Simulation summary

## Ge in place of Si at the interface of CoSi2(001) on Si(001), with half a plane of Co, 1.69×10¹⁴ per cm²
r2SCAN results
remark: an idealized interface; this method failed its lab check
change in electron barrier height upon doping: -0.01 eV